First-principles data

Compound & Symmetry & Functional & Result \\
\hline
RbCl2F & P4/mmm & PET-MAD-S 1.6 (machine-learned potential) & unit cell volume 107.6 Å³; number of formula units Z 1 \\
B2 MnNi & Pm-3m & PBEsol & unit cell volume 23.61 Å³; number of atoms in the cell 2; volume per atom 11.80 Å³ \\
fergusonite LaNbO4 & C2/c & r2SCAN & unit cell volume 335.8 Å³; number of formula units Z 4; volume per atom 13.99 Å³ \\
NbCuO3 & P-1 & r2SCAN & unit cell volume 124.8 Å³; number of formula units Z 2; volume per atom 12.48 Å³ \\